DFT results

When Ti2Rh (I4/mmm) is calculated with DFT-r2SCAN, the calculated energy band gap is 0.00 eV. Measurements on Ti2Rh (phase not stated) find a band gap of 0 eV (a metal, no gap).